DFT results

At the r²SCAN+SOC level, dhcp palladium shows a magnetic anisotropy constant of -1.37 MJ/m³, a magnetic anisotropy energy of -0.13 meV per magnetic atom and a spin magnetisation of 0.34 T.
At the r²SCAN+rVV10 level, the (10-11) surface of In3Bi3S8 in #166 (top layer a half-occupied layer of Bi, then In) shows a surface energy of 0.32 J/m².